Simulation summary

| crystal | space group | case | functional | remark | result |
|---|---|---|---|---|---|
| ZrSiO4 | I41/amd, No. 141 | holes | PBEsol on HSE06 bands | Along at least one direction, the mobility isn't converged | carrier drift mobility in the a direction at room temperature 13 cm2/V·s; c-axis drift mobility (300 K) 3.9 cm2/V·s |
| Al4CO4 | Cmc21 | electrons | PBEsol on HSE06 bands | - | carrier drift mobility in the a direction at room temperature 250 cm2/V·s; b-axis drift mobility (300 K) 230 cm2/V·s; c-axis drift mobility (300 K) 210 cm2/V·s |
| Mg2PN3 | Cmc21 | holes | PBEsol on HSE06 bands | - | charge-carrier drift mobility μ at a temperature of 300 K 26 cm2/V·s; weighted carrier mobility at room temperature 96 cm2/V·s; D(300 K) 0.67 cm²/s; carrier momentum relaxation time τm at room temperature 19 fs; acoustic phonon contribution to resistivity (to the nearest 5%) 30; conductivity effective mass m*c at room temperature 1.3 m_0 |